{"formula": "Y5NiZn4", "sg": "P4/mmm", "xc": "r²SCAN", "energy above the convex hull [meV/atom]": 13, "cohesive energy [eV atom⁻¹]": 3.48, "DOS at the Fermi level [per eV per atom]": 0.80, "band value of the electronic specific heat coefficient [mJ/(mol K²)]": 18.8, "theoretical density [g/cm^3]": 5.80}
{"formula": "ordered Sc4.5Al1.5N", "sg": "P-3m1, trigonal", "xc": "r²SCAN", "energy above the convex hull [meV/atom]": 35, "cohesive energy [eV atom⁻¹]": 4.95, "DOS at the Fermi level [per eV per atom]": 0.76, "band value of the electronic specific heat coefficient [mJ/(mol K²)]": 12.46, "theoretical density [g/cm^3]": 3.29}
{"formula": "Hf6MnAl2", "sg": "P-62m, hexagonal", "xc": "r²SCAN", "energy above the convex hull [meV/atom]": 36, "cohesive energy [eV atom⁻¹]": 5.63, "DOS at the Fermi level [per eV per atom]": 0.90, "band value of the electronic specific heat coefficient [mJ/(mol K²)]": 19.17, "theoretical density [g/cm^3]": 11.01, "formation energy with SOC [eV atom⁻¹]": -0.232}
{"formula": "MoPt3", "sg": "P4/mmm", "xc": "r²SCAN", "energy above the convex hull [meV/atom]": 44, "cohesive energy [eV atom⁻¹]": 5.94, "DOS at the Fermi level [per eV per atom]": 0.73, "band value of the electronic specific heat coefficient [mJ/(mol K²)]": 6.88, "theoretical density [g/cm^3]": 18.59, "formation energy with SOC [eV atom⁻¹]": -0.260}
{"formula": "Pt9Ga2Sn", "sg": "P4/mmm", "xc": "r²SCAN", "energy above the convex hull [meV/atom]": 8, "cohesive energy [eV atom⁻¹]": 5.45, "DOS at the Fermi level [per eV per atom]": 0.51, "band value of the electronic specific heat coefficient [mJ/(mol K²)]": 14.4, "theoretical density [g/cm^3]": 18.12, "formation energy with SOC [eV atom⁻¹]": -0.411}
{"formula": "YAl", "sg": "Cmcm", "xc": "r²SCAN", "energy above the convex hull [meV/atom]": 9, "cohesive energy [eV atom⁻¹]": 4.33, "DOS at the Fermi level [per eV per atom]": 0.56, "band value of the electronic specific heat coefficient [mJ/(mol K²)]": 2.66, "theoretical density [g/cm^3]": 4.09}
{"formula": "Fe3Pt", "sg": "Fm-3m, cubic", "xc": "r²SCAN", "energy above the convex hull [meV/atom]": 26, "cohesive energy [eV atom⁻¹]": 5.10, "DOS at the Fermi level [per eV per atom]": 0.58, "band value of the electronic specific heat coefficient [mJ/(mol K²)]": 5.44, "theoretical density [g/cm^3]": 11.59, "formation energy with SOC [eV atom⁻¹]": -0.181}
{"formula": "BaMgAgBi2", "sg": "I-4m2, tetragonal", "xc": "r2SCAN+rVV10", "energy above the convex hull [meV/atom]": 84, "cohesive energy [eV atom⁻¹]": 3.03, "DOS at the Fermi level [per eV per atom]": 0.39, "band value of the electronic specific heat coefficient [mJ/(mol K²)]": 4.65, "theoretical density [g/cm^3]": 7.56, "formation energy with SOC [eV atom⁻¹]": -0.573}
{"formula": "TaSnSb", "sg": "Fddd", "xc": "r²SCAN", "energy above the convex hull [meV/atom]": 55, "cohesive energy [eV atom⁻¹]": 4.67, "DOS at the Fermi level [per eV per atom]": 0.40, "band value of the electronic specific heat coefficient [mJ/(mol K²)]": 2.85, "theoretical density [g/cm^3]": 10.57, "formation energy with SOC [eV atom⁻¹]": -0.077}
{"formula": "Tl2AcNp3O12", "sg": "R-3m, rhombohedral", "xc": "r²SCAN", "energy above the convex hull [meV/atom]": 21, "cohesive energy [eV atom⁻¹]": 5.75, "DOS at the Fermi level [per eV per atom]": 0.62, "band value of the electronic specific heat coefficient [mJ/(mol K²)]": 26.5, "theoretical density [g/cm^3]": 8.16, "formation energy with SOC [eV atom⁻¹]": -2.729}
{"formula": "HfNiIr2", "sg": "P4/mmm, tetragonal", "xc": "r²SCAN", "energy above the convex hull [meV/atom]": 13, "cohesive energy [eV atom⁻¹]": 7.04, "DOS at the Fermi level [per eV per atom]": 0.64, "band value of the electronic specific heat coefficient [mJ/(mol K²)]": 6.04, "theoretical density [g/cm^3]": 17.75, "formation energy with SOC [eV atom⁻¹]": -0.724}
{"formula": "Pt8Zn2Ga", "sg": "C2/m, monoclinic", "xc": "r²SCAN", "energy above the convex hull [meV/atom]": 69, "cohesive energy [eV atom⁻¹]": 5.02, "DOS at the Fermi level [per eV per atom]": 0.70, "band value of the electronic specific heat coefficient [mJ/(mol K²)]": 18.0, "theoretical density [g/cm^3]": 17.87, "formation energy with SOC [eV atom⁻¹]": -0.339}
{"formula": "Sr5Ir2Zn5", "sg": "C2/m, monoclinic", "xc": "r²SCAN", "energy above the convex hull [meV/atom]": 48, "cohesive energy [eV atom⁻¹]": 2.82, "DOS at the Fermi level [per eV per atom]": 0.49, "band value of the electronic specific heat coefficient [mJ/(mol K²)]": 13.9, "theoretical density [g/cm^3]": 5.86, "formation energy with SOC [eV atom⁻¹]": -0.262}
{"formula": "Ag2AuSiTe4", "sg": "I-42m, tetragonal", "xc": "r2SCAN+rVV10", "energy above the convex hull [meV/atom]": 61, "cohesive energy [eV atom⁻¹]": 3.15, "DOS at the Fermi level [per eV per atom]": 0.64, "band value of the electronic specific heat coefficient [mJ/(mol K²)]": 12.00, "theoretical density [g/cm^3]": 6.67, "formation energy with SOC [eV atom⁻¹]": -0.018}
{"formula": "Nb2Pd3", "sg": "I4/mmm, tetragonal", "xc": "r²SCAN", "energy above the convex hull [meV/atom]": 76, "cohesive energy [eV atom⁻¹]": 5.35, "DOS at the Fermi level [per eV per atom]": 0.62, "band value of the electronic specific heat coefficient [mJ/(mol K²)]": 7.30, "theoretical density [g/cm^3]": 10.56}
{"formula": "ordered Sc3Se0.5S1.5", "sg": "P21/m, monoclinic", "xc": "r²SCAN", "energy above the convex hull [meV/atom]": 65, "cohesive energy [eV atom⁻¹]": 5.15, "DOS at the Fermi level [per eV per atom]": 0.47, "band value of the electronic specific heat coefficient [mJ/(mol K²)]": 5.50, "theoretical density [g/cm^3]": 3.76}